DFT results

- InAuS$_2$ (space group R-3m): PBEsol lowest optical phonon at the zone centre (negative if imaginary) 63.90 cm⁻¹, mean linear thermal expansion coefficient at 300 K 3.908 10⁻⁶/K, thermal expansion coefficient across the c axis at 300 K 3.243 10⁻⁶/K, thermal expansion coefficient along the c axis at 300 K 5.236 10⁻⁶/K, mean Grüneisen parameter at 300 K 0.400, heat capacity at constant pressure at 300 K 91.52 J/(mol K)
- Cu$_3$Al with 5/18 substitution of Cu atoms by Co and 2/6 substitution of Al atoms by Sn: r2SCAN (remark: it fails the test of stability) volume change on forming from the elements -6.38 %, heat of formation -0.0674 eV/atom, energy above competing phases 0.12 eV/atom
- HfCl$_4$ (space group P2/c): r2SCAN+rVV10 vibrational entropy (50 K) 30.5 J/(mol K), vibrational entropy (100 K) 73.0 J/(mol K), vibrational entropy (200 K) 138.0 J/(mol K), vibrational entropy (298 K) 182.0 J/(mol K), vibrational entropy (600 K) 266.0 J/(mol K), vibrational entropy (1000 K) 328.5 J/(mol K) [experiment: standard entropy = 191 J/(mol K) (298 K)]
- Sr2FeGaO5 (space group Cmc21): r2SCAN+U isochoric heat capacity (50 K) 32.4 J/(mol K), isochoric heat capacity (100 K) 84.6 J/(mol K), isochoric heat capacity (200 K) 151.2 J/(mol K), isochoric heat capacity (298 K) 182.7 J/(mol K), isochoric heat capacity (600 K) 212.4 J/(mol K), isochoric heat capacity (1000 K) 219.6 J/(mol K)